First-principles data

## C12H30IN6NaO6 (R-3)
r2SCAN+rVV10 results
field gradient Vzz (Na): -0.90 ×10²¹ V/m²
field gradient's asymmetry (Na): 0.00
quadrupole coupling size (Na): 2.26 MHz
highest NQR line (Na): 1.13 MHz
field gradient Vzz (O): 15.5 ×10²¹ V/m²
field gradient's asymmetry (O): 0.91

## Hf3V8Mo (R3m)
r²SCAN results
field gradient Vzz (Mo): -2.09 ×10²¹ V/m²
field gradient's asymmetry (Mo): 0.00
quadrupole coupling size (Mo): 1.11 MHz
highest NQR line (Mo): 0.334 MHz